First-principles data

crystal & space group & system & method & remark & result \\
\hline
TbGeSe3 & R-3 & - & r2SCAN+D4 & - & calculated density 5.60 g/cm³; energy above the lowest-energy combination of other phases 30 meV per atom \\
tetragonal Cs$_3$Cu$_2$NbTe$_4$I$_2$ & I-42m & - & r2SCAN meta-GGA & - & ΔH$_f$ -0.89 eV per atom \\
Sb4Te3Se3 & Cm & holes & r2SCAN + SOC & The undoped crystal's own electrons and holes change the coefficient by 10 μV/K or more up to 10¹⁸ per cm³ at 300 K, up to 10¹⁹ at 600 K and up to 10²⁰ at 900 K, and the second set's often at heavier doping and lower temperature too. Those values hang on the gap, and on giving electrons and holes the same relaxation time. r2SCAN usually makes a gap too narrow. HSE06 gives these bands a gap of 0.06 eV & Seebeck coefficient at 300 K and a carrier concentration of 1e+18 cm⁻³ 95 uV/K; Seebeck coefficient at 300 K and a carrier concentration of 1e+19 cm⁻³ 111 uV/K; Seebeck coefficient at 300 K and a carrier concentration of 1e+20 cm⁻³ 120 uV/K; Seebeck coefficient at 300 K and a carrier concentration of 1e+21 cm⁻³ 27 uV/K \\
I4/mmm WSi2(001) on P42/mnm RuO2(110) & - & - & r2SCAN+rVV10 & - & work of separation 3.78 J/m^2; closest atomic contact across the interface 1.62 Å; ΔΦ (WSi$_2$ relative to RuO$_2$) -0.82 eV \\
Ca2Ni3PdAs4 & P-4m2 & - & r2SCAN meta-GGA & - & reflection dip wavelength λ$_{dip}$ 440 nm; reflectance at the local minimum of the reflection spectrum 29 % \\
amorphous Zn$_{0.72}$Mg$_{0.17}$Al$_{0.11}$O$_{1.055}$ & - & - & r2SCAN meta-GGA & a learned potential made the glass & ε(0) 11.2 \\
tetragonal Zn$_4$SSe$_2$Te & P-4m2 & - & Stillinger-Weber (force field) & - & V/N 23.6 Å3/atom \\
orthorhombic TlGaSb$_2$O$_8$ & Cmmm & - & r2SCAN meta-GGA & - & principal component of the electric field gradient at the thallium site -17.3 ×10²¹ V/m²; asymmetry parameter of the electric field gradient at Tl 0.51; principal component of the electric field gradient at the gallium site 8.84 ×10²¹ V/m²; asymmetry parameter of the electric field gradient at Ga 0.05; size of the Ga NMR quadrupolar coupling C$_Q$ 36.5 MHz; highest zero-field quadrupole resonance frequency of the Ga nuclei 18.3 MHz \\